[r2SCAN+rVV10] KInCl2 [Cmcm]: smallest vertical gap to the next band up among states near the conduction band edge = 0.68 eV, minimum energy spacing between the highest and second-highest valence bands near the band edge = 0.99 eV
[r2SCAN+rVV10] YBi3O2S4 [P4mm]: smallest vertical gap to the next band up among states near the conduction band edge = 0.35 eV, minimum energy spacing between the highest and second-highest valence bands near the band edge = 0.09 eV, heavier-carrier mean m* = 0.31 m_0
[r2SCAN+rVV10] ordered MnI1.5Br0.5 [P3m1]: smallest vertical gap to the next band up among states near the conduction band edge = 0.66 eV, minimum energy spacing between the highest and second-highest valence bands near the band edge = 0.00 eV
[r2SCAN+rVV10] InLaI4 [Amm2]: smallest vertical gap to the next band up among states near the conduction band edge = 0.06 eV, minimum energy spacing between the highest and second-highest valence bands near the band edge = 1.35 eV, splitting between the spin-up and spin-down conduction band minima = 0.00 eV, energy separation between the VBM and the opposite-spin valence band edge = 0.00 eV, average in-plane hole effective mass = 0.36 m_0